Calculated properties

[r²SCAN] Sr6N3ClF2 (P-3m1): magnetic moment = 0.00 μB per formula unit